Simulation summary

r2SCAN predicts that B in place of Si at the interface of SiO2 on Si(001), graded model (1.69×10¹⁴ per cm²) (remark: a nearly equal site gives another shift; energies inside the insulator are largely the cost of charging the slab; an idealized interface; this method failed its lab check) has a relative energy when substituting for Si in the bulk-like region of Si (main interface site = 0) of 0.07 eV, an energy change on moving the solute from the main interface site to a substitutional site in the 6th Si atomic layer of 0.12 eV, an energy at the substitutional site in the third Si atomic layer relative to the main interface site of 0.09 eV, a dopant energy on the Si lattice site in the second Si atomic layer from the interface, relative to the primary interface site of 0.00 eV, an E(Si site, 1st atomic layer of Si) − E(main interface site) of 0.69 eV and a ΔE (interstitial in SiO2 interior minus main interface site) of 2.76 eV.

r2SCAN predicts that substitutional As on Ge or Si sites at the Si0.5Ge0.5/Ge(001) interface (1.55×10¹⁴ cm⁻²) (remark: the alloy is an ordered stand-in) has a relative energy when substituting for Ge in the bulk-like region of Ge (main interface site = 0) of 0.15 eV, an energy change on moving the solute from the main interface site to a substitutional site in the 6th Ge atomic layer of 0.15 eV, an energy at the substitutional site in the third Ge atomic layer relative to the main interface site of 0.13 eV, an E(Ge site, 1st atomic layer of Ge) − E(main interface site) of 0.09 eV, a relative energy E_rel at the germanium site in the 1st atomic plane of Si0.5Ge0.5 (main interface site taken as zero) of 0.04 eV and a solute energy relative to the main interface site (substituted for Ge, second atomic layer on the Si0.5Ge0.5 side) of 0.00 eV.

r2SCAN predicts that N in place of Ge or Si at the interface of Si0.5Ge0.5 on Si(001) (1.69×10¹⁴ per cm²) (remark: another sort of site lies lower; the alloy is an ordered stand-in) has an energy difference, interstitial in the Si interior minus principal interface site of -0.08 eV, a relative energy when substituting for Si in the bulk-like region of Si (main interface site = 0) of 0.14 eV, an energy change on moving the solute from the main interface site to a substitutional site in the 6th Si atomic layer of 0.18 eV, an energy at the substitutional site in the third Si atomic layer relative to the main interface site of 0.06 eV, an E(Si site, 1st atomic layer of Si) − E(main interface site) of 0.04 eV and a relative energy E_rel at the silicon site in the 1st atomic plane of Si0.5Ge0.5 (main interface site taken as zero) of 0.00 eV.

r2SCAN gives Pt_Zr substitutional defect at the interface between ZrB2(0001) and GaN(0001) (2.85×10¹⁴ cm⁻²) (remark: a lone dopant may differ; an idealized interface; this method failed its lab check on Si and Ge) a relative energy E_rel at the zirconium site in the 1st atomic plane of ZrB2 (main interface site taken as zero) of 0.00 eV and an energy at the Zr site in bulk ZrB2 relative to the main interface site of 2.82 eV.